{"compound": "zinc monoxide", "system": "gap: G0W0, wavelength: 589, thickness: 500", "method": "r2SCAN with independent particles and G0W0's gap, at 589 nm", "optical birefringence at λ = 589 nm (provided ħω is below the direct bandgap)": 0.008}